Calculated properties

## high-k/metal gate stack of TaC over 2.1 nm HfO$_{2}$ over 0.5 nm SiO$_{2}$ with 3 N incorporated in the oxygen plane
LDA results
threshold voltage: 0.166 V
log10 of the gate leakage J$_{leak}$: -3.45 A/cm²
channel charge per unit area: 9.40 10¹²/cm²
effective work function φ$_{eff}$: 4.36 eV
work of separation (WoS): 7.53 J m⁻²

## TiN/HfO$_{2}$ (1.8 nm)/SiO$_{2}$ (0.75 nm) with 1 Al and 1 Y in the cap plane
LDA results
threshold voltage: -0.392 V
channel charge per unit area: 17.2 10¹²/cm²
effective work function φ$_{eff}$: 3.82 eV
work of separation (WoS): 5.77 J m⁻²

## HfN on 1.8 nm HfO2 and 0.7 nm SiO2, cap plane with 1 Zr, oxygen plane with 3 vacant, contact plane with 4 vacant, second plane with 1 vacant
LDA results
threshold voltage: 0.194 V
effective work function φ$_{eff}$: 4.40 eV
work of separation (WoS): 6.54 J m⁻²